First-principles data

DFT-PBE predicts that hexagonal SnC [P6$_{3}$mc] has a conventional cell volume (Z = 6) of 197.3 Å³.

PET-OMat-S (machine-learned potential) predicts that tetragonal AgCuAl$_{2}$ [P4mm] has a volume of the conventional unit cell (4 atoms) of 61.39 Å³.

PET-MAD-S 1.6 (machine-learned potential) predicts that LiAlPI [P63mc] has a unit cell volume of 211.3 Å³ and a number of formula units Z of 2.

PBE0 predicts that cubic Li$_{2}$BiIO$_{6}$ [Fm-3m] has a cell volume V of 556.4 Å³, a number of atoms in the cell of 40 and a volume per atom of 13.91 Å³.

optB88-vdW predicts that Na4ClF3 [Pm-3m] has a cell volume of 125.4 Å³ and a number of formula units Z of 1.

DFT-PBEsol predicts that hexagonal Ba$_{2}$PbBr$_{3}$I$_{3}$ [P-62m] has a unit-cell volume of 304.8 Å³, a number of formula units Z of 1 and a volume per atom of 33.86 Å³.

vdW-DF-cx predicts that Re2O7 [P212121] has a conventional cell volume (72 atoms) of 1067 Å³.

DFT-r2SCAN predicts that bøgvadite (Na$_{2}$Ba$_{2}$SrAl$_{4}$F$_{20}$) has a volume of the conventional unit cell (Z = 2) of 745.9 Å³.

DFT-r2SCAN predicts that rhombohedral Ba$_{3}$Pd$_{2}$Ag [R-3c] has a volume of the unit cell (hexagonal axes) of 1183 Å³, a number of formula units Z of 6 and a volume per atom of 32.87 Å³.

DFT-HSE06 gives tetragonal BeGeN$_{2}$ [I-42d] a volume of the unit cell (16 atoms) of 146.1 Å³.

DFT-PBEsol predicts that cubic Co$_{2}$Sn$_{3}$Ge [Pn-3m] has a unit cell volume of 216.3 Å³, a number of atoms in the cell of 12 and a volume per atom of 18.03 Å³.

DFT-PBEsol gives ScBiO4 [C2/c] a unit cell volume of 284.0 Å³, a number of atoms in the cell of 24 and a volume per atom of 11.83 Å³.

DFT-r2SCAN gives rhombohedral Ba$_{3}$Fe$_{2}$RuO$_{9}$ [R-3m] a volume of the conventional unit cell (hexagonal axes) of 1210 Å³, a number of atoms in the cell of 90 and a volume per atom of 13.45 Å³.

DFT-r2SCAN predicts that cubic Ca$_{2}$UCdO$_{6}$ [Fm-3m] has a unit-cell volume of 605.3 Å³, a number of atoms in the cell of 40 and a volume per atom of 15.13 Å³.

DFT-PBE gives BaCa4Si3 [P4/mmm] a unit-cell volume of 241.8 Å³ and a number of atoms in the cell of 8.

PET-OMAD-S (machine-learned potential) gives MgLi2SiSe4 [I-42m] a conventional cell volume (16 atoms) of 368.7 Å³.